compound	symmetry	functional	remark	result
gallium(II) selenide	P-6m2, No. 187	rev-vdW-DF2	-	cell volume V 200.1 Å³; number of formula units Z 4
Ca$_{4}$AlAs	P4/mmm, No. 123	LDA	-	volume of the unit cell 178.7 Å³; number of atoms in the cell 6
Mo2C	R-3m	GAM	-	volume of the conventional unit cell (hexagonal axes) 109.5 Å³; number of atoms in the cell 9
LaNi2Ga5	Immm	r2SCAN	-	unit cell volume (16 atoms) 269.0 Å³
BaIrAuGa$_{2}$	P4/mmm, No. 123	r2SCAN	-	unit cell volume (Z = 1) 121.6 Å³
MgCd2Sc6In3	C2/m	PBEsol	-	unit cell volume 516.4 Å³; number of atoms in the cell 24; volume per atom 21.52 Å³
ZrSeS	P3m1, No. 156	PBE0	-	volume of the conventional unit cell (Z = 1) 81.30 Å³; volume per atom 27.10 Å³
farringtonite Mg3(PO4)2	P21/c	SCAN	-	unit-cell volume 312.8 Å³; number of atoms in the cell 26; volume per atom 12.03 Å³
rhombohedral BaTiO3	R3m	rigid-ion Morse (force field)	doubtful	volume of the unit cell (hexagonal axes) 192.4 Å³; number of atoms in the cell 15
HgMg$_{3}$STe$_{3}$	Amm2, No. 38	r2SCAN	-	unit cell volume 502.3 Å³; number of atoms in the cell 16
otavite (cadmium carbonate)	-	PBE0	-	unit cell volume (hexagonal axes) 348.0 Å³; number of atoms in the cell 30
AlB$_{4}$N$_{5}$	I-4m2, No. 119	TM	-	cell volume (20 atoms) 133.7 Å³
ordered InP$_{0.25}$As$_{0.75}$	Pm, No. 6	PBEsol	-	volume of the unit cell 220.1 Å³; number of atoms in the cell 8; volume per atom 27.51 Å³
Pb$_{2}$TiO$_{6}$	P4$_{2}$/mnm, No. 136	r²SCAN+U+rVV10	-	volume of the unit cell (Z = 2) 228.1 Å³
Ca$_{4}$NSbBr$_{2}$	I-4m2, No. 119	PET-OMAD-S (machine-learned potential)	-	unit cell volume 411.5 Å³; number of formula units Z 2; volume per atom 25.72 Å³
LaRh2Zn	Cmcm	r2SCAN	-	volume of the unit cell 294.2 Å³; number of atoms in the cell 16; volume per atom 18.39 Å³